crystal	symmetry	theory	result
rhombohedral YSc2Mg9	R-3m	r2SCAN meta-GGA	E_hull 56 meV per atom; cohesive energy 2.30 eV per atom; electronic density of states at the Fermi level N(EF) 0.77 per eV per atom; γ_bare 21.7 mJ/(mol K²); crystal density 2.28 g cm⁻³
tetragonal MgPd7Sb2As2	I4/mmm	r2SCAN meta-GGA	E_hull 85 meV per atom; cohesive energy 3.84 eV per atom; electronic density of states at the Fermi level N(EF) 0.43 per eV per atom; γ_bare 12.1 mJ/(mol K²); crystal density 8.44 g cm⁻³; energy of formation including the spin-orbit interaction -0.397 eV per atom
AlCoNiAg	Pmmm	PBEsol+DMFT	γ 28.920 mJ/(mol K²)
trigonal TiVCP	P-3m1	r2SCAN meta-GGA	E_hull 0.0 meV per atom; cohesive energy 6.06 eV per atom; electronic density of states at the Fermi level N(EF) 0.26 per eV per atom; γ_bare 2.48 mJ/(mol K²); crystal density 5.01 g cm⁻³